First-principles data

Task: estimate the r2SCAN meta-GGA result for CuPdYLa (F-43m).
Answer: Pd 4d orbital occupancy per atom 9.2, occupied Pd 4d band center relative to the Fermi level -3.36 eV, Cu 3d orbital occupancy per atom 9.7 and occupied Cu 3d band center relative to the Fermi level -3.07 eV

Task: estimate the r2SCAN meta-GGA result for KRaGdWO6 (F-43m).
Answer: K 3p orbital occupancy per atom 6.0, normalized first moment of the occupied K 3p projected density of states about the VBM -11.72 eV, Gd 5d orbital occupancy per atom 1.3, normalized first moment of the occupied Gd 5d projected density of states about the VBM -2.59 eV, Gd 4f orbital occupancy per atom 7.1 and normalized first moment of the occupied Gd 4f projected density of states about the VBM -2.12 eV

Task: estimate the r2SCAN meta-GGA result for EuAsO2I (P2_1/m).
Answer: Eu 5d orbital occupancy per atom 0.9, normalized first moment of the occupied Eu 5d projected density of states about the VBM -5.08 eV, Eu 4f orbital occupancy per atom 6.9, normalized first moment of the occupied Eu 4f projected density of states about the VBM -0.14 eV, As 4s orbital occupancy per atom 1.4 and normalized first moment of the occupied As 4s projected density of states about the VBM -10.32 eV

Q: What does r2SCAN meta-GGA give for Ga2NiYb (Cmcm)?
A: The Ga 4s orbital occupancy per atom is 1.0, the occupied Ga 4s band center relative to the Fermi level is -6.61 eV, the Ga 4p orbital occupancy per atom is 2.2 and the occupied Ga 4p band center relative to the Fermi level is -2.99 eV.

Task: estimate the r2SCAN+rVV10 result for CuGdRbSe3 (Cmcm).
Answer: Rb 4p orbital occupancy per atom 6.0, occupied Rb 4p band center relative to the Fermi level -10.44 eV, Gd 5d orbital occupancy per atom 2.0, Gd 4f orbital occupancy per atom 7.1, occupied Gd 4f band center relative to the Fermi level -4.32 eV and Cu 3d orbital occupancy per atom 9.6

Q: What does r2SCAN meta-GGA give for ScY3La12 (P4/mmm)?
A: The La 5d orbital occupancy per atom is 2.4, the occupied La 5d band center relative to the Fermi level is -0.96 eV, the La 4f orbital occupancy per atom is 0.1, the occupied La 4f band center relative to the Fermi level is -0.65 eV, the Y 4d orbital occupancy per atom is 1.7 and the occupied Y 4d band center relative to the Fermi level is -0.86 eV.

Q: What does r2SCAN meta-GGA give for YRhGa3 (Pm-3m)?
A: The Ga 4p orbital occupancy per atom is 2.0 and the occupied Ga 4p band center relative to the Fermi level is -3.43 eV.

Task: estimate the r2SCAN+U result for AgNiAuF6 (P-31c).
Answer: F 2p orbital occupancy per atom 5.6 and normalized first moment of the occupied F 2p projected density of states about the VBM -4.22 eV

Task: estimate the r2SCAN meta-GGA result for PuPa2Ce3N6 (C2/m).
Answer: Pa 5f orbital occupancy per atom 1.5, occupied Pa 5f band center relative to the Fermi level -2.23 eV, Pu 6d orbital occupancy per atom 1.6, occupied Pu 6d band center relative to the Fermi level -2.99 eV, Pu 5f orbital occupancy per atom 5.1 and occupied Pu 5f band center relative to the Fermi level -1.22 eV

Task: estimate the r2SCAN meta-GGA result for CoYbEu2C4 (C2/m).
Answer: Eu 5d orbital occupancy per atom 1.5, occupied Eu 5d band center relative to the Fermi level -3.40 eV, Eu 4f orbital occupancy per atom 6.8, occupied Eu 4f band center relative to the Fermi level -0.38 eV, Yb 5d orbital occupancy per atom 1.7 and occupied Yb 5d band center relative to the Fermi level -3.30 eV

Task: estimate the r2SCAN meta-GGA result for Zr2TiZnN (P4/mmm).
Answer: Zr 4d orbital occupancy per atom 3.1, occupied Zr 4d band center relative to the Fermi level -2.12 eV, Ti 3d orbital occupancy per atom 2.8, occupied Ti 3d band center relative to the Fermi level -1.85 eV, Zn 3d orbital occupancy per atom 9.9 and occupied Zn 3d band center relative to the Fermi level -7.04 eV

Task: estimate the r2SCAN meta-GGA result for Ni2PuGeH (Cmcm).
Answer: Pu 6d orbital occupancy per atom 2.5, occupied Pu 6d band center relative to the Fermi level -3.63 eV, Pu 5f orbital occupancy per atom 5.4, occupied Pu 5f band center relative to the Fermi level -1.19 eV, Ni 3d orbital occupancy per atom 8.9 and occupied Ni 3d band center relative to the Fermi level -2.08 eV